Bi6 Ca5 Ga1 [C2/m] was studied in r2SCAN+rVV10, where its mean Bader charge on calcium atoms equals 1.35 e, its mean Bader charge on gallium atoms equals -0.08 e and its mean Bader charge on bismuth atoms equals -1.12 e.
Within r2SCAN meta-GGA, Al1 Hf1 Ni1 Pd1 [P63mc] is found to have a mean Bader charge on hafnium atoms of 1.75 e, a mean Bader charge on nickel atoms of -1.46 e, a mean Bader charge on palladium atoms of -1.90 e and a mean Bader charge on aluminum atoms of 1.61 e.
Within r2SCAN+rVV10, Cr1 Cs1 O2 P2 S1 Se4 [C2] is found to have a mean Bader charge on cesium atoms of 0.86 e, a mean Bader charge on chromium atoms of 1.28 e, a mean Bader charge on phosphorus atoms of 1.37 e, a mean Bader charge on oxygen atoms of -1.47 e, a mean Bader charge on selenium atoms of -0.36 e and a mean Bader charge on sulfur atoms of -0.51 e.
TlH5P2O8 [C2/c] was studied in r2SCAN meta-GGA, where its mean Bader charge on thallium atoms equals 0.90 e, its mean Bader charge on hydrogen atoms equals 0.67 e, its mean Bader charge on phosphorus atoms equals 3.88 e and its mean Bader charge on oxygen atoms equals -1.50 e.
Ga3 La1 Pt2 [Cmcm] was studied in r2SCAN meta-GGA, where its mean Bader charge on lanthanum atoms equals 1.52 e, its mean Bader charge on platinum atoms equals -1.15 e and its mean Bader charge on gallium atoms equals 0.26 e.
Al1 Si1 Sr1 [P-6m2] was studied in r2SCAN meta-GGA, where its mean Bader charge on strontium atoms equals 1.33 e, its mean Bader charge on aluminum atoms equals 1.14 e and its mean Bader charge on silicon atoms equals -2.47 e.
Within r2SCAN+rVV10, Au1 Te2 Y6 [P-62m] is found to have a mean Bader charge on yttrium atoms of 1.08 e, a mean Bader charge on gold atoms of -2.70 e and a mean Bader charge on tellurium atoms of -1.89 e.
Mg7Zr [P-6m2] was studied in r2SCAN meta-GGA, where its mean Bader charge on magnesium atoms equals 0.79 e and its mean Bader charge on zirconium atoms equals -4.92 e.
C3H12GaP [P21/m] was studied in r2SCAN+rVV10, where its mean Bader charge on gallium atoms equals 1.02 e, its mean Bader charge on carbon atoms equals -0.71 e, its mean Bader charge on phosphorus atoms equals 1.79 e and its mean Bader charge on hydrogen atoms equals -0.06 e.
Within r2SCAN meta-GGA, Hf2In [I4/mmm] is found to have a mean Bader charge on hafnium atoms of 0.48 e and a mean Bader charge on indium atoms of -0.83 e.
Within r2SCAN meta-GGA, Sr4SnN4 [P-1] is found to have a mean Bader charge on strontium atoms of 1.43 e, a mean Bader charge on tin atoms of 1.66 e and a mean Bader charge on nitrogen atoms of -1.84 e.
Within r2SCAN meta-GGA, Sm2Tl [Pmmn] is found to have a mean Bader charge on samarium atoms of 1.00 e and a mean Bader charge on thallium atoms of -1.99 e.
Within r2SCAN meta-GGA, Nb2 O8 Pa1 Rb1 [P-3m1] is found to have a mean Bader charge on rubidium atoms of 0.90 e, a mean Bader charge on protactinium atoms of 3.08 e, a mean Bader charge on niobium atoms of 2.70 e and a mean Bader charge on oxygen atoms of -1.17 e.
Within r2SCAN meta-GGA, Au4 Ca1 Ge1 [Pmma] is found to have a mean Bader charge on calcium atoms of 1.46 e, a mean Bader charge on gold atoms of -0.46 e and a mean Bader charge on germanium atoms of 0.38 e.
SrIn2NpF8 [Pmmm] was studied in r2SCAN+U, where its mean Bader charge on strontium atoms equals 1.73 e, its mean Bader charge on indium atoms equals 0.94 e, its mean Bader charge on neptunium atoms equals 2.82 e and its mean Bader charge on fluorine atoms equals -0.81 e.
Pt3Se2 [R32] was studied in r2SCAN meta-GGA, where its mean Bader charge on platinum atoms equals -0.05 e and its mean Bader charge on selenium atoms equals 0.07 e.
Within r2SCAN+rVV10, C6H5Cl2NaO4S [P21/c] is found to have a mean Bader charge on sodium atoms of 0.90 e, a mean Bader charge on hydrogen atoms of 0.31 e, a mean Bader charge on carbon atoms of 0.02 e, a mean Bader charge on oxygen atoms of -1.38 e, a mean Bader charge on sulfur atoms of 3.46 e and a mean Bader charge on chlorine atoms of -0.23 e.
BaSr8As6 [R-3] was studied in r2SCAN+rVV10, where its mean Bader charge on barium atoms equals 1.26 e, its mean Bader charge on strontium atoms equals 1.38 e and its mean Bader charge on arsenic atoms equals -2.05 e.
Within r2SCAN+rVV10, C8H9NO3 [P-1] is found to have a mean Bader charge on carbon atoms of 0.49 e, a mean Bader charge on hydrogen atoms of 0.12 e, a mean Bader charge on oxygen atoms of -1.22 e and a mean Bader charge on nitrogen atoms of -1.33 e.
Bi1 Ge2 Sr2 [P4/mbm] was studied in r2SCAN+rVV10, where its mean Bader charge on strontium atoms equals 1.35 e, its mean Bader charge on germanium atoms equals -1.07 e and its mean Bader charge on bismuth atoms equals -0.55 e.
Within r2SCAN+rVV10, Sn2NbCl8 [C2/m] is found to have a mean Bader charge on tin atoms of 1.37 e, a mean Bader charge on niobium atoms of 2.20 e and a mean Bader charge on chlorine atoms of -0.62 e.
C2 Ga2 Ti3 V1 [P3m1] was studied in r2SCAN meta-GGA, where its mean Bader charge on titanium atoms equals 1.50 e, its mean Bader charge on vanadium atoms equals 1.24 e, its mean Bader charge on gallium atoms equals -0.87 e and its mean Bader charge on carbon atoms equals -2.00 e.
TiMnRhSi [F-43m] was studied in r2SCAN meta-GGA, where its mean Bader charge on titanium atoms equals 1.40 e, its mean Bader charge on manganese atoms equals -0.13 e, its mean Bader charge on rhodium atoms equals -1.27 e and its mean Bader charge on silicon atoms equals 0.00 e.
Cl6 K1 Rb2 Y1 [P21/c] was studied in r2SCAN+rVV10, where its mean Bader charge on rubidium atoms equals 0.88 e, its mean Bader charge on potassium atoms equals 0.85 e, its mean Bader charge on yttrium atoms equals 2.18 e and its mean Bader charge on chlorine atoms equals -0.80 e.
Within r2SCAN meta-GGA, Lu2 Ru3 Si5 [P4/mnc] is found to have a mean Bader charge on lutetium atoms of 1.65 e, a mean Bader charge on ruthenium atoms of -1.07 e and a mean Bader charge on silicon atoms of -0.02 e.
Within r2SCAN meta-GGA, F4 Sn1 Zn1 [P-1] is found to have a mean Bader charge on zinc atoms of 1.53 e, a mean Bader charge on tin atoms of 1.62 e and a mean Bader charge on fluorine atoms of -0.79 e.
Cs1 Cu2 Sc3 Te6 [C2/m] was studied in r2SCAN+rVV10, where its mean Bader charge on cesium atoms equals 0.80 e, its mean Bader charge on copper atoms equals 0.14 e, its mean Bader charge on scandium atoms equals 1.68 e and its mean Bader charge on tellurium atoms equals -1.02 e.
CsCl-type GdAl was studied in r2SCAN meta-GGA, where its mean Bader charge on gadolinium atoms equals 1.12 e and its mean Bader charge on aluminum atoms equals -1.12 e.
Fe1 Mn1 [Imma] was studied in r2SCAN meta-GGA, where its mean Bader charge on manganese atoms equals 0.18 e and its mean Bader charge on iron atoms equals -0.18 e.
Within r2SCAN meta-GGA, Ba1 Pd5 Sn3 [Cmcm] is found to have a mean Bader charge on barium atoms of 1.32 e, a mean Bader charge on palladium atoms of -0.53 e and a mean Bader charge on tin atoms of 0.44 e.
Ag1 Ga2 In2 [P4/mbm] was studied in r2SCAN meta-GGA, where its mean Bader charge on silver atoms equals -0.29 e, its mean Bader charge on indium atoms equals 0.25 e and its mean Bader charge on gallium atoms equals -0.10 e.
Pd6 Sb1 Zn1 [P4/mmm] was studied in r2SCAN meta-GGA, where its mean Bader charge on palladium atoms equals -0.21 e, its mean Bader charge on zinc atoms equals 0.56 e and its mean Bader charge on antimony atoms equals 0.71 e.